Calculated properties

With DFT-HSE06, we obtain for Cs₄PoO₄ [P-1] a computed smallest direct gap of 3.27 eV, a computed band gap with SOC of 3.16 eV and a computed minimum vertical band gap in the presence of SOC of 3.18 eV.
Calculations on Th₂MnN₃ [Immm] with DFT-PBEsol yield a site magnetic moment (max.) of 1.71 Bohr magnetons, a magnetisation μ_0M of 0.00 T, a modulus of the electron spin polarization P(E_F) of 0.00 % and a magnetic energy difference ΔE = E_other − E_FM (lowest-energy other order) of -192 meV per magnetic atom.